r2SCAN run on triclinic CuCoSe6 (P-1, no. 2) finished: field gradient Vzz (Cu) = 0.99 ×10²¹ V/m², field gradient's asymmetry (Cu) = 0.23, quadrupole coupling size (Cu) = 5.27 MHz, highest NQR line (Cu) = 2.66 MHz, field gradient Vzz (Co) = 2.20 ×10²¹ V/m², field gradient's asymmetry (Co) = 0.69
r2SCAN run on monoclinic Fe3NiAs4 (Pm, no. 6) finished: states at the Fermi level per eV per atom of its element (Fe 3d) = 0.32, states at the Fermi level per eV per atom of its element (Ni 3d) = 0.24, states at the Fermi level per eV per atom of its element (As 4s) = 0.028, states at the Fermi level per eV per atom of its element (As 4p) = 0.11